We ran TM on MgScNO [P4/mmm] and found that its conventional cell volume (4 atoms) is 42.50 Å³ and its volume per atom is 10.63 Å³.

We ran HSE06 on Na6Cd9TiSn2O18 [C2] and found that its conventional cell volume is 902.2 Å³, its number of formula units Z is 2 and its volume per atom is 12.53 Å³.

When In3BN3P [P3m1] is calculated with PBEsol, the conventional cell volume is 117.3 Å³, the number of formula units Z is 1 and the volume per atom is 14.66 Å³.

We ran SevenNet-l3i5 (machine-learned potential) on elemental silver (Ag) [Cmcm] and found that its conventional cell volume (4 atoms) is 76.64 Å³.